When Fr₈CmO₆ (P1̄) is calculated with r2SCAN+rVV10, the E_f is -1.52 eV per atom.